| Formula | Symmetry | Theory | Remark | Result |
|---|---|---|---|---|
| Mg<sub>3</sub>SnN | Pm-3m | r2SCAN | - | cell volume (Z = 1) 82.85 Å³ |
| Ni<sub>2</sub>Mn<sub>3</sub>Ti<sub>3</sub>O<sub>12</sub> | R3 | r2SCAN+U | - | volume of the conventional unit cell (hexagonal axes, 60 atoms) 619.2 Å³ |
| FeCr<sub>2</sub>Te<sub>4</sub> | C2/m | r2SCAN | - | unit-cell volume (Z = 2) 342.2 Å³ |
| BaIrF<sub>6</sub> | R-3m | LDA | - | conventional cell volume (hexagonal axes, Z = 3) 318.8 Å³ |
| VF<sub>5</sub> | P4/n | r2SCAN+D3(BJ) | - | cell volume V (12 atoms) 154.6 Å³ |
| BaCaRuAlO<sub>6</sub> | F-43m | SevenNet-l3i5 (machine-learned potential) | not the ground state | volume of the unit cell (40 atoms) 481.8 Å³ |
| KNaH4N2 | Pm | r2SCAN | - | unit cell volume 97.66 Å³; number of formula units Z 1 |
| BaCoNiGe<sub>2</sub> | I-4m2 | r2SCAN | - | cell volume (Z = 2) 202.7 Å³ |
| Ta<sub>2</sub>Al<sub>3</sub>Ti<sub>2</sub> | R-3m | AM05 | - | volume of the conventional unit cell (hexagonal axes) 339.3 Å³; number of atoms in the cell 21 |
| alpha-MoGe<sub>2</sub> | - | MACE-MPA-0 (machine-learned potential) | - | cell volume (12 atoms) 193.9 Å³; volume per atom 16.16 Å³ |
| Ba<sub>2</sub>MgAg<sub>4</sub>Sn<sub>3</sub> | P-4m2 | r2SCAN | - | cell volume 265.8 Å³; number of atoms in the cell 10; volume per atom 26.58 Å³ |
| ordered Hf<sub>0.5</sub>Ti<sub>0.5</sub>Si<sub>2</sub> | F222 | r2SCAN | - | volume of the conventional unit cell (24 atoms) 361.1 Å³; volume per atom 15.04 Å³ |
| BaSr3Au4Si4 | C2/m | r2SCAN | - | unit-cell volume (24 atoms) 606.7 Å³ |
| InPbTe<sub>2</sub> | P4/mmm | SevenNet-0 (machine-learned potential) | - | cell volume 133.1 Å³; number of atoms in the cell 4 |
| ZnCdSe4 | P21/c | r2SCAN | - | conventional cell volume 273.8 Å³; number of formula units Z 2 |
| Eu<sub>2</sub>Zn<sub>2</sub>In | P4/mbm | PBE+U | - | unit cell volume 276.4 Å³; number of formula units Z 2 |